{"formula": "intermetallic BaRhNiGa₂", "sg": "I4̄m2, tetragonal", "xc": "r2SCAN meta-GGA", "cell volume per atom [A^3/atom]": 20.7}
{"formula": "intermetallic Ta₅W₄Au", "sg": "P4/mmm, tetragonal", "xc": "r2SCAN meta-GGA", "reflectance at 450 nm [%]": 48, "reflectance at 550 nm [%]": 53, "reflectance at 633 nm [%]": 58, "reflectance at 650 nm [%]": 59}
{"formula": "La3Si3Cl2", "sg": "C2/m", "xc": "HSE06+SOC", "S (undoped, τ ∝ 1/DOS, 300 K) [μV/K]": -22, "S (undoped, τ ∝ 1/DOS, 600 K) [μV/K]": -33, "S (undoped, τ ∝ 1/DOS, 900 K) [μV/K]": -34}
{"formula": "Hg₃GeS₄", "sg": "P1, triclinic", "xc": "rVV10", "B0 [GPa]": 38}
{"formula": "LaPt2ZnSi", "sg": "P4/nmm", "case": "(100) surface, 8.4 Å film", "xc": "HSE06 hybrid DFT", "density of states N(E) averaged over approximately EF ± 0.2 eV [states/eV per atom]": 0.496}
{"formula": "CuPtAsSe₂", "sg": "Cmc2₁, orthorhombic", "xc": "r2SCAN meta-GGA", "small-sphere absorption in water over the 400–700 nm range [μm²/μm³]": 13, "small-sphere absorption in water over the 700–1350 nm range [μm²/μm³]": 3.7}
{"formula": "TiGe₂F₈", "sg": "C2/m, monoclinic", "xc": "r2SCAN+U+rVV10", "band-gap shift per unit pressure [meV/GPa]": -98.9, "theoretical V(dE_g/dV) [eV]": 2.51, "theoretical volume deformation potential of the minimum direct band gap [eV]": 2.77, "bulk modulus under hydrostatic loading [GPa]": 25.4}
{"formula": "NaV₂AsO₈", "sg": "C2/m, monoclinic", "xc": "r2SCAN meta-GGA", "formation energy per atom [eV atom⁻¹]": -2.12}
{"formula": "strontium ruthenium zinc oxide (Sr₂RuZnO₆)", "sg": "I4/m, tetragonal", "xc": "r2SCAN meta-GGA", "formation energy per atom [eV atom⁻¹]": -2.07}
{"formula": "RhRuF6", "sg": "R-3", "xc": "r2SCAN shifted to the HSE06 gap", "static refractive index n(0)": 2.20, "ε_inf": 4.84, "real part of the complex refractive index at 589 nm": 2.45, "long-wavelength birefringence": 0.096, "Δn(589 nm)": 0.143, "optical absorption edge at 1 μm⁻¹ (direct transitions only) [eV]": 2.65}
{"formula": "intermetallic CuAu₂Sn₄", "sg": "R3̄m, rhombohedral", "xc": "DFT (PBEsol)", "remark": "without LO-TO splitting", "highest phonon wavenumber at q = 0 (without LO–TO splitting) [1/cm]": 202}
{"formula": "intermetallic VCrMnRu", "sg": "F4̄3m, cubic", "xc": "r2SCAN meta-GGA", "B0 [GPa]": 164}
{"formula": "potassium silver technetium bromide (KAgTcBr₆)", "sg": "P3̄1c, trigonal", "xc": "r2SCAN+rVV10", "number of 4p electrons per bromine atom in filled states": 5.4, "band center ε_4p − E_VBM of occupied Br states [eV]": -2.29}
{"formula": "Bi₂Si₃O₉", "sg": "P6₃/m, hexagonal", "case": "P_Si defect, in the growth regime where the defect forms most readily", "xc": "r2SCAN with HSE06 band edges", "formation energy E_f of the defect with charge +1 for a Fermi level at the top of the valence band [eV]": -2.12, "formation energy E_f of the defect with charge 0 for a Fermi level at the top of the valence band [eV]": 1.82, "formation energy E_f of the defect with charge -1 for a Fermi level at the top of the valence band [eV]": 6.80}
{"formula": "Ag₂GeO₃ (silver metagermanate)", "sg": "P2₁2₁2₁, orthorhombic", "case": "Hᵢ defect", "xc": "HSE06 hybrid DFT", "(+/0) level relative to the valence band maximum [eV]": 1.23, "(+/0) level's depth below the conduction band minimum [eV]": 0.09}
{"formula": "intermetallic Ta₃NbPd₈", "sg": "C2/m, monoclinic", "xc": "PET-OMat-S (machine-learned potential)", "lowest zone-center optical phonon frequency (negative if imaginary) [1/cm]": 91.16}
{"formula": "(0001) K₂CaMg₅Sn₄Sb₆O₃₀ surface", "sg": "P3, trigonal", "xc": "r2SCAN+rVV10", "semilocal ionisation potential IP = E_vac − EV [eV]": 3.76, "surface electron affinity (semilocal DFT) [eV]": 0.48}
{"formula": "Ti₂FeCoPt₂Al₂", "sg": "P4̄m2, tetragonal", "xc": "r2SCAN meta-GGA", "imaginary part of the interband dielectric function at 0.5 eV": 22, "imaginary part of the interband dielectric function at 0.75 eV": 20, "imaginary part of the interband dielectric function at 1 eV": 21, "imaginary part of the interband dielectric function at 1.25 eV": 19, "imaginary part of the interband dielectric function at 1.5 eV": 19, "imaginary part of the interband dielectric function at 2 eV": 17}
{"formula": "Fr3Ag2Br7", "sg": "I4/mmm", "xc": "r2SCAN+rVV10", "lightness (L*)": 27, "a*": 32, "CIELAB b* (+ yellow, − blue)": 13, "CIELAB chroma C*": 35}
{"formula": "dittmarite-type KNiPO₄·H₂O", "xc": "r2SCAN+U", "E above hull [meV/atom]": 0.0, "density [g/cm3]": 3.26}
{"formula": "Na₂GeSSe₂", "sg": "Cmc2₁, orthorhombic", "xc": "HSE06 hybrid DFT", "absorption edge at α = 10 μm⁻¹ [eV]": 3.285, "optical reflectivity at a wavelength of 589 nm [%]": 14.22, "real part of the complex refractive index at 589 nm": 2.211, "k at 589 nm": 0.000, "real part of the complex refractive index at 193 nm": 2.476, "k at 193 nm": 1.314}
{"formula": "intermetallic In₅Ga₂Bi₂", "sg": "Cmce, orthorhombic", "xc": "r2SCAN+rVV10", "plasma frequency ωp [eV]": 4.95, "√⟨v_F²⟩ [×10⁵ m/s]": 7.18, "ρ·λ [×10⁻¹⁶ Ω m²]": 15.6, "lowest plasma frequency ωp [eV]": 4.54, "largest principal plasma frequency [eV]": 5.25, "ρλ product along the best axis [×10⁻¹⁶ Ω m²]": 14.0}
{"formula": "AgPN₂", "sg": "I4̄2d, tetragonal", "case": "at 300 kelvin", "xc": "r2SCAN meta-GGA", "frequency at which the normalised accumulated lattice thermal conductivity for 100 nm crystallites reaches 50% [1/cm]": 229, "frequency at which the normalised accumulated lattice thermal conductivity for 100 nm crystallites reaches 90% [1/cm]": 448}
{"formula": "lanthanum tin silicide (La₈Sn₂Si)", "sg": "C2/m, monoclinic", "xc": "r2SCAN meta-GGA", "theoretical energy gap including spin-orbit interaction [eV]": 0.00}